formula; symmetry; case; functional; result
Tb₂Mg₃Ni₂; #65; -; DFT (r2SCAN); "reflectivity at 450 nm 60 %; reflectivity at 550 nm 64 %; reflectivity at 633 nm 65 %; reflectivity at 650 nm 66 %"
GaAl₂As₃; #20; fixed GaAl₂P₃ cell; GW (G0W0@PBE); computed energy band gap 1.65 eV
Cs₂Be₂F₇; #12; -; DFT (r2SCAN); E_form -3.02 eV/atom
Sc₆Ni₂Ga; #71; -; DFT (r2SCAN); "CIELAB lightness L* 78; color coordinate a* 0.00; CIELAB yellow-blue coordinate b* 5; chroma C* 5"